MACE-MPA-0+D3(BJ) (machine-learned potential) gives LaYO3 (P-6m2, hexagonal) a volume of the unit cell of 103.3 Å³, a number of atoms in the cell of 5 and a volume per atom of 20.67 Å³.

SevenNet-l3i5 (machine-learned potential) gives Si2COS (Cc, monoclinic) a conventional cell volume (Z = 4) of 328.5 Å³ and a volume per atom of 16.43 Å³.

r2SCAN meta-GGA gives NbAs (I4_1md, tetragonal) a unit-cell volume (Z = 4) of 140.6 Å³ and a volume per atom of 17.58 Å³.

r2SCAN meta-GGA predicts that La2ScMoO6 (P2_1/c, monoclinic) has a unit cell volume of 266.2 Å³, a number of formula units Z of 2 and a volume per atom of 13.31 Å³.

r2SCAN+rVV10 predicts that RbNa8Hg4 (I4/mmm) has a conventional cell volume (Z = 2) of 769.3 Å³.

r2SCAN meta-GGA gives YNi4P4 (P4/mmm, tetragonal) a conventional cell volume (9 atoms) of 132.2 Å³ and a volume per atom of 14.69 Å³.

DFT (PBEsol) predicts that PdAu2In4 (R-3m) has a unit cell volume (hexagonal axes, 21 atoms) of 459.9 Å³.

r2SCAN meta-GGA gives Pb2CdTe3 (P-3m1, trigonal) a volume of the conventional unit cell of 195.3 Å³ and a number of formula units Z of 1.

optB86b-vdW predicts that VWPt2 (Cmmm, orthorhombic) has a cell volume of 117.7 Å³, a number of formula units Z of 2 and a volume per atom of 14.71 Å³.

BEEF-vdW gives C3H6NSb (C2/c, monoclinic) a conventional cell volume (88 atoms) of 1193 Å³.

DFT (PBEsol) gives CdBiO2Cl (P2_1/m, monoclinic) a volume of the conventional unit cell (10 atoms) of 187.4 Å³ and a volume per atom of 18.74 Å³.

revPBE gives Cu3Au-type PtCu3 a unit cell volume of 52.62 Å³, a number of atoms in the cell of 4 and a volume per atom of 13.15 Å³.